Simulation summary

When Ni3Pd3Fe2 in Pmmm (-1% biaxial strain in the (001) plane) is calculated with mBEEF, the density of states within about 0.2 eV of the Fermi level is 0.582 states/eV per atom, the spin polarisation near the Fermi level is -54.84 % and the largest spin moment on one atom is 3.344 μB.